Calculated properties

crystal, symmetry, theory, result
magnesium manganese mercury telluride MgMn2Hg2Te5, Imm2, PET-OMat-S (machine-learned potential), unit cell volume 684.1 Å³; number of formula units Z 2; volume per atom 34.20 Å³
Pt3Cu, Pmmm, PET-MAD-S 1.6 (machine-learned potential), cell volume V (Z = 1) 58.11 Å³; volume per atom 14.53 Å³
Cs2S5Si3Sr8, Fmm2, MACE-MPA-0 (machine-learned potential), cell volume 2333 Å³; number of formula units Z 4
strontium lead vanadium oxide SrPb2V2O8, R-3m, GAM, "cell volume V (hexagonal axes, Z = 3) 598.8 Å³; volume per atom 15.35 Å³"
Ta-Rh-Pt compound TaRhPt, Imm2, AM05, unit cell volume (6 atoms) 90.63 Å³
hafnium titanium nitride Hf3TiN5, C2/m, r²SCAN, cell volume 815.8 Å³; number of atoms in the cell 72; volume per atom 11.33 Å³
delta-Al3Ni2, -, PBEsol, volume of the conventional unit cell (5 atoms) 67.49 Å³
rutile germanium dioxide, -, PBE, unit-cell volume 58.62 Å³; number of formula units Z 2; volume per atom 9.769 Å³